Computed values

Formula, Symmetry, Theory, Result
Cu3AgK4F12, I4/mmm, r²SCAN+U, unit-cell volume (40 atoms) 558.4 Å³
rock-salt gallium nitride, Fm-3m, r2SCAN, conventional cell volume 75.29 Å³; number of atoms in the cell 8
Sn3FeDy2, P63/mmc, PBE, unit cell volume (Z = 2) 277.9 Å³
HfZrGeSiSe8, I-4, PBE, unit cell volume (24 atoms) 550.5 Å³
SnInLa2, P4/mmm, r2SCAN, conventional cell volume 122.4 Å³; number of formula units Z 1
MgCoGe, P4/nmm, r²SCAN+rVV10, cell volume V 90.13 Å³; number of atoms in the cell 6
OsCrLi2O6, P21/c, r2SCAN, conventional cell volume (Z = 2) 186.0 Å³
calcium imide, Pnma, r2SCAN, cell volume V 135.6 Å³; number of atoms in the cell 12
L12 Mn3Ge, Pm-3m, mBEEF, cell volume (4 atoms) 48.85 Å³
ScPd2Au, Pmmn, r²SCAN+rVV10, volume of the conventional unit cell 130.2 Å³; number of atoms in the cell 8
Cu2Pt3Rh2, R3m, PBEsol, "conventional cell volume (hexagonal axes, 21 atoms) 287.8 Å³; volume per atom 13.71 Å³"
BeMg3, P63/mmc, PBEsol, unit-cell volume 146.3 Å³; number of atoms in the cell 8; volume per atom 18.29 Å³
Y5LaAs6, C2/m, PBEsol, cell volume V (Z = 2) 589.5 Å³
PtRh3Ca2As4, P-4m2, r2SCAN, unit cell volume (10 atoms) 182.1 Å³
Ta2VAlN2, P4/nmm, OFR2, unit cell volume 141.3 Å³; number of formula units Z 2
Ti2AgAl3, Cmmm, PBEsol, volume of the conventional unit cell (12 atoms) 189.5 Å³
AlSiO3, P-31m, r2SCAN, unit cell volume (Z = 2) 107.4 Å³
Ga2InP3, Cc, PET-OMAD-S (machine-learned potential), conventional cell volume 521.9 Å³; number of atoms in the cell 24
MgPdAu4Zn4, R-3m, r2SCAN, unit cell volume (hexagonal axes) 467.7 Å³; number of formula units Z 3
In4C2SSe, I-4, PBEsol, unit cell volume (16 atoms) 335.5 Å³
Al4InY5, P4/mmm, r2SCAN, unit cell volume 240.3 Å³; number of formula units Z 1
CoPt3GeSi3, Pm, PBE, unit cell volume (8 atoms) 117.9 Å³
HfSi5C6, P3m1, r2SCAN, cell volume (12 atoms) 134.4 Å³; volume per atom 11.20 Å³
La2PtAu, P4/mmm, SCAN, volume of the unit cell 100.4 Å³; number of atoms in the cell 4
ordered Hf0.5Ti0.5B2, P6/mmm, r2SCAN, volume of the conventional unit cell (6 atoms) 55.20 Å³
MnReMoB2, Pnnm, PBE, unit cell volume (20 atoms) 209.6 Å³
zinc phosphorus trisulfide, C2/m, rev-vdW-DF2, unit cell volume (Z = 2) 397.6 Å³
O'3-sodium nickel oxide, C2/m, LAK, cell volume (Z = 2) 79.92 Å³; volume per atom 9.990 Å³
ordered Sn0.6Si0.3Ge0.1, R3m, HSE06, cell volume (hexagonal axes) 867.3 Å³; number of atoms in the cell 30
HfScP2, R-3m, PBEsol, "cell volume V (hexagonal axes, Z = 3) 211.9 Å³"
Ba2SiSe2S2, P21/m, PBEsol, unit cell volume 383.7 Å³; number of formula units Z 2
WAlCAs, P3m1, PET-OMAD-S (machine-learned potential), volume of the conventional unit cell 64.23 Å³; number of atoms in the cell 4